Q: What does r²SCAN give for Os4Al5 (I4/mmm)?
A: The crystal density is 11.76 g/cc, the signed distance to the hull of all other phases (positive above) is 297 meV/atom, the crystal binding energy relative to isolated atoms is 5.83 eV per atom and the electronic density of states at the Fermi level N(E_F) is 0.40 per eV per atom.

Task: estimate the r2SCAN+rVV10 result for Hg2CdZnTe4 (I-42m).
Answer: crystal density 6.87 g/cc, signed distance to the hull of all other phases (positive above) 6 meV/atom and crystal binding energy relative to isolated atoms 2.15 eV per atom